{"formula": "melt-quenched amorphous hafnium-oxygen (33.3 at.% Hf and 66.7 at.% O)", "case": "Cr at the Hf position, averaged over sites, EF = E_VBM, chemical potentials from bcc Cr and hcp Hf", "xc": "r²SCAN", "remark": "the same calculation in HSE06 failed its lab check; a learned potential made the glass", "formation energy of the defect with charge +2 [eV]": 4.03, "formation energy of the defect with charge +1 [eV]": 4.37, "formation energy of the defect with charge 0 [eV]": 5.44, "formation energy of the defect with charge -1 [eV]": 7.02, "formation energy of the defect with charge -2 [eV]": 10.37}